{"formula": "Hf3WS8", "sg": "P-6m2", "xc": "HSE06+D3(BJ)", "average DOS within approximately ±0.4 eV of the Fermi level [states/eV per atom]": 0.144, "G_Hill [GPa]": 29.72, "Hill Young's modulus EH [GPa]": 75.88, "C11 [GPa]": 183.8, "C12 [GPa]": 67.26, "C13 [GPa]": 9.74}
{"formula": "W2NCl8", "sg": "P-1", "xc": "r2SCAN+U+rVV10", "B0 [GPa]": 15}
{"formula": "(0 1 1) FeMoWB2 surface", "sg": "Imm2", "case": "terminated by MoB over WB", "xc": "r²SCAN", "E_vac − EF [eV]": 4.07}
{"formula": "cubic double perovskite InAgCs2Br6", "xc": "r2SCAN+rVV10", "average net Bader charge per Cs atom [e]": 0.86, "average net Bader charge per Ag atom [e]": 0.58, "average net Bader charge per In atom [e]": 1.50, "average net Bader charge per Br atom [e]": -0.63}
{"formula": "Ac2OC2N4", "sg": "C2/c", "xc": "r2SCAN shifted to the HSE06 gap", "direct-transition absorption onset at α = 1 × 10⁴ cm⁻¹ [eV]": 5.13, "theoretical offset of the absorption onset above the band gap [eV]": 0.29, "direct-transition absorption onset at α = 10 × 10⁴ cm⁻¹ [eV]": 5.42, "linear absorption coefficient (direct transitions, 589 nm) [per μm]": 0.00, "theoretical maximum power conversion efficiency of a 0.5 μm thick solar cell from direct absorption [%]": 0.0}
{"formula": "Ru3Sr8N8", "sg": "C2/m", "xc": "r²SCAN", "magnetic moment per atom [μ_B/atom]": 0.00}
{"formula": "I-42d MgGeP2(001) on F-43m BeTe(100), fit 2", "xc": "HSE", "remark": "not checked against measurements", "valence band offset (MgGeP2 relative to BeTe) [eV]": -0.81, "conduction band offset (MgGeP2 relative to BeTe) [eV]": -1.11}
{"formula": "RbTl2TaF8", "sg": "P2/m", "xc": "r²SCAN", "electron effective mass at 12° from the normal to the bc plane [mₑ]": 0.69, "effective mass of electrons at an angle of 12° to the crystallographic c axis [mₑ]": 1.8, "b-axis electron effective mass [mₑ]": 2.4}